DFT results

1. CsTaSb2O8 (space group C2/m): r2SCAN meta-GGA average of the 4 shortest interatomic distances from the Sb site 1.881 Å
2. Ca2USb2O10 (space group C2/m): HSE06 hybrid DFT average of the 4 shortest interatomic distances from the Sb site 1.925 Å